Calculated properties

| Formula | Symmetry | Method | Lowest singlet exciton binding energy from the Bethe–Salpeter equation [eV] | E(first bright exciton) − E(S_1) [meV] | Total oscillator strength density of the lowest-lying bright exciton [per nm³] | Lowest bright exciton oscillator strength for optimally polarised light [per nm³] | Energy of the lowest singlet exciton relative to the lowest triplet [meV] |
|---|---|---|---|---|---|---|---|
| SrZnCl₄ | I4₁/a, no. 88 | the Bethe-Salpeter equation (on r²SCAN's bands) | 0.922 | 0.000 | 3.58 | 5.4 | 415.5 |